First-principles data

Rb2Pt3Se4 (space group #69) by DFT-LDA -> volume of the conventional unit cell (Z = 4) 909.4 Å³
PuTc2O7 (space group #36) by DFT (r2SCAN) -> volume of the conventional unit cell 506.8 Å³, number of atoms in the cell 40, volume per atom 12.67 Å³
Ba2ThCu2Se5 (space group #12) by hybrid DFT (HSE06) -> volume of the conventional unit cell (Z = 2) 540.0 Å³, volume per atom 27.00 Å³
TiRhCo2 (space group #123) by DFT (PBEsol) -> volume of the conventional unit cell 47.75 Å³, number of atoms in the cell 4
MgZr4N5 (space group #87) by DFT (r2SCAN) -> volume of the conventional unit cell (20 atoms) 235.0 Å³
Cd2SeCl2 (space group #119) by r2SCAN+rVV10 -> volume of the conventional unit cell (Z = 2) 272.5 Å³, volume per atom 27.25 Å³
La6CoRhC8 (space group #2) by MACE-MPA-0 (machine-learned potential) -> volume of the conventional unit cell (Z = 1) 278.6 Å³, volume per atom 17.41 Å³
Cs4Pb9 (space group #107) by DFT (PBE) -> volume of the conventional unit cell 1292 Å³, number of atoms in the cell 26
Rb3ZnF6 (space group #2) by DFT (PBEsol) -> volume of the conventional unit cell (10 atoms) 180.9 Å³
TaPt2Al (space group #123) by DFT (PBEsol) -> volume of the conventional unit cell 60.21 Å³, number of formula units Z 1
wurtzite cadmium sulfide (space group #186) by DFT (PBE) -> volume of the conventional unit cell (4 atoms) 104.4 Å³
ordered Hg0.4Mg0.6S0.2Se0.8 (space group #160) by hybrid DFT (HSE06) -> volume of the conventional unit cell (hexagonal axes) 804.9 Å³, number of atoms in the cell 30
NbV5N3 (space group #8) by DFT (PBEsol) -> volume of the conventional unit cell (Z = 2) 192.5 Å³
Sc3IrO7 (space group #20) by DFT (r2SCAN) -> volume of the conventional unit cell 495.0 Å³, number of formula units Z 4, volume per atom 11.25 Å³
Ba2Pd4InGe3 (space group P-4m2) by DFT (r2SCAN) -> volume of the conventional unit cell (Z = 1) 218.1 Å³
MgTaN2 (space group R-3m) by DFT (r2SCAN) -> volume of the conventional unit cell (hexagonal axes) 124.4 Å³, number of formula units Z 3
ZrNb2B6 (space group #166) by DFT (PBE) -> volume of the conventional unit cell (hexagonal axes, 27 atoms) 258.5 Å³
PtAu2 (space group #63) by DFT (r2SCAN) -> volume of the conventional unit cell (12 atoms) 201.4 Å³
Hg7SeSTe5 (space group #8) by MACE-MPA-0+D3(BJ) (machine-learned potential) -> volume of the conventional unit cell 927.1 Å³, number of formula units Z 2, volume per atom 33.11 Å³
trigonal GST by rev-vdW-DF2 -> volume of the conventional unit cell 276.2 Å³, number of atoms in the cell 9
Mg2RhAl2In (space group #12) by r2SCAN+SOC -> volume of the conventional unit cell (Z = 2) 216.6 Å³
BaIrRhSi2 (space group #119) by SevenNet-l3i5 (machine-learned potential) -> volume of the conventional unit cell 207.2 Å³, number of formula units Z 2
Ti4Be2C5 (space group #164) by DFT (r2SCAN) -> volume of the conventional unit cell 101.5 Å³, number of atoms in the cell 11
ordered SrIn1.5Ga0.5O4 (space group #166) by DFT (r2SCAN) -> volume of the conventional unit cell (hexagonal axes) 606.7 Å³, number of atoms in the cell 42